Cu2MgSiSeS3 (Pmn21, No. 31), (010)-oriented surface
functional: r2SCAN
surface energy: 0.3 J/m²

Li3Sr2Sn5 (Ibam, No. 72), (211)-oriented surface
functional: r2SCAN
remark: perhaps lowered by a distortion
surface energy: 0.5 J/m²

CuV8O20 (C2, No. 5), (001)-oriented surface
functional: r2SCAN
surface energy: 0.0 J/m²

VIr3 (P63/mmc, No. 194), (0001)-oriented surface, 4.3 Å film
functional: HSE06
remark: doubtful: it includes the strain energy of another functional's geometry
surface energy: 2.8 J/m²

In8As7NS32 (P-4, No. 81), (201)-oriented surface
functional: r2SCAN+rVV10
remark: may be polar
surface energy: 0.4 J/m²

SrCa3Ni4(SO4)8 (C2), (11-1) surface
functional: r2SCAN+U
surface energy: 0.6 J/m²

chalcopyrite ZnGeSb2, (001)-oriented surface
functional: r2SCAN
remark: may be polar
surface energy: 0.6 J/m²

copper (Fm-3m, No. 225), (111)-oriented surface
functional: r2SCAN
surface energy: 1.6 J/m²
experimental value: Cu (fcc, Fm-3m): mean surface energy = 1.7 J/m²

metavariscite AlPO4·2H2O, (001)-oriented surface, outermost layer half a plane of H, subsurface O, H, O, O, PH, AlO, O, H, O and OH
functional: r2SCAN
surface energy: 0.4 J/m²

TiW2 (I4/mmm, No. 139), (101)-oriented surface, 11.9 Å film
functional: HSE06
remark: doubtful: it includes the strain energy of another functional's geometry
surface energy: 3.1 J/m²

TaMoRe2 (Fm-3m, No. 225), (111)-oriented surface
functional: r2SCAN
surface energy: 3.5 J/m²

copper(I) phosphate (P-3m1, No. 164), (10-12)-oriented surface, outermost layer 2 O (out of Cu2O2), subsurface Cu, P, half a plane of O, 2 Cu (out of Cu2O2) and O
functional: r2SCAN
surface energy: 0.4 J/m²